Calculated properties

GeBi<sub>2</sub>S<sub>2</sub>Te<sub>2</sub> (Imm2, no. 44) | DFT-r2SCAN | unit cell volume (Z = 2) 427.8 Å³ | volume per atom 30.56 Å³
TlIn<sub>4</sub>Br<sub>5</sub> (Immm, no. 71) | PET-MAD-S 1.6 (machine-learned potential) | unit cell volume 724.7 Å³ | number of atoms in the cell 20 | volume per atom 36.23 Å³
MoMnCo2P2 (Pmn21) | DFT-PBEsol | unit cell volume (12 atoms) 136.4 Å³
glaserite-type K<sub>3</sub>ScV<sub>2</sub>O<sub>8</sub> | PBE+U | unit cell volume 224.8 Å³ | number of formula units Z 1
BaCuBr<sub>3</sub> (Ama2, no. 40) | r²SCAN+rVV10 | unit cell volume (20 atoms) 570.0 Å³
Rb<sub>2</sub>AlBO<sub>4</sub> (F-43m, no. 216) | DFT-r2SCAN | unit cell volume 416.3 Å³ | number of atoms in the cell 32
Rh8Al5Ga3 (P1) | DFT-r2SCAN | unit cell volume 221.2 Å³ | number of atoms in the cell 16
Pt<sub>2</sub>TiO<sub>6</sub> (C2/m, no. 12) | r²SCAN+U | unit cell volume 201.8 Å³ | number of atoms in the cell 18
W<sub>17</sub>O<sub>47</sub> (P2/m, no. 10) | DFT-r2SCAN | unit cell volume 860.2 Å³ | number of atoms in the cell 64 | volume per atom 13.44 Å³
Si<sub>3</sub>Ge (P-4m2, no. 115) | Tersoff (force field) | unit cell volume 82.56 Å³ | number of atoms in the cell 4 | volume per atom 20.64 Å³
wurtzite-derived beryllium silicon nitride | HSE06+D3 | unit cell volume (16 atoms) 129.4 Å³
ScSF (P4/nmm, no. 129) | DFT-r2SCAN | unit cell volume (6 atoms) 82.44 Å³
La2Ag3Ni (Pmm2) | DFT-PBEsol | unit cell volume (Z = 1) 134.7 Å³
AgAsSeS (R3m, no. 160) | DFT-r2SCAN | unit cell volume (hexagonal axes, 12 atoms) 242.2 Å³ | volume per atom 20.18 Å³
CdSe<sub>2</sub>O<sub>5</sub> (C2/c, no. 15) | r²SCAN+rVV10 | unit cell volume (32 atoms) 468.8 Å³
LiSr<sub>3</sub>VO<sub>6</sub> (R-3c, no. 167) | PBE+U | unit cell volume (hexagonal axes) 895.6 Å³ | number of formula units Z 6
ZrRh<sub>2</sub>Cu (Fm-3m, no. 225) | optB86b-vdW | unit cell volume 240.9 Å³ | number of atoms in the cell 16
Li<sub>2</sub>TaNbO<sub>6</sub> (C2/m, no. 12) | SevenNet-0 (machine-learned potential) | unit cell volume (40 atoms) 498.4 Å³
In<sub>7</sub>GaTe<sub>3</sub>Se<sub>5</sub> (P3m1, no. 156) | PET-MAD-S 1.6+D3(BJ) (machine-learned potential) | unit cell volume 495.6 Å³ | number of atoms in the cell 16
PdNi<sub>2</sub>AgIn<sub>2</sub> (Cmmm, no. 65) | MACE-MPA-0 (machine-learned potential) | unit cell volume 221.8 Å³ | number of formula units Z 2
ScCo2Ga (P4/mmm) | DFT-r2SCAN | unit cell volume (Z = 1) 53.80 Å³
MgBeSi2As4 (I-4) | DFT-r2SCAN | unit cell volume (Z = 2) 338.6 Å³ | volume per atom 21.16 Å³
Sr<sub>3</sub>(OH)<sub>2</sub>F<sub>4</sub> (I4/mmm, no. 139) | r²SCAN+rVV10 | unit cell volume (22 atoms) 282.7 Å³
AgAu<sub>3</sub>Sn<sub>4</sub>Sb<sub>4</sub> (P-43m, no. 215) | optB88-vdW | unit cell volume 328.3 Å³ | number of atoms in the cell 12